DFT results

LiAlSi2O6 [C2/c], Mg on Al's site by r2SCAN with HSE06 band edges (remark: further charges may be stable) -> no. of unpaired e⁻ (charge 0) 1, no. of unpaired e⁻ (charge -1) 0.00
KGdGeS4 [No. 4], 600 K by r2SCAN+rVV10 -> frequency at 50% cumulative lattice thermal conductivity for 100 nm grains 35 cm-1, frequency at 90% cumulative lattice thermal conductivity for 100 nm grains 129 cm-1
berndtite (tin(IV) sulfide) [No. 164], Cd-on-Sn substitution, substituted fraction x = 1/9 by OFR2 (remark: doubtful: it includes the strain energy of another functional's geometry) -> substitution energy E_sub 1.97 eV
zinc nitride [No. 62] by r2SCAN -> ΔEf 0.21 eV atom⁻¹; vs measured: Zn3N2 (cubic, Ia-3): formation enthalpy -23 kJ/mol